Simulation summary

Within r2SCAN shifted to the HSE06 gap, Ra2CmF8 (C2/m, monoclinic) is found to have a computed absorption edge offset above E_g of 0.17 eV, a lowest photon energy with direct absorption coefficient α_dir ≥ 10 μm⁻¹ of 2.67 eV, a direct absorption coefficient at 589 nm of 0.00 per μm and an ideal solar cell efficiency η (thickness L = 0.5 μm, direct absorption) of 14.7 %.

GaSe2 (P-1, triclinic) was studied in r2SCAN+rVV10 shifted to the HSE06 gap, where its computed absorption edge offset above E_g equals 0.26 eV, its lowest photon energy with direct absorption coefficient α_dir ≥ 10 μm⁻¹ equals 3.33 eV, its direct absorption coefficient at 589 nm equals 2.1 per μm and its ideal solar cell efficiency η (thickness L = 0.5 μm, direct absorption) equals 24.6 %.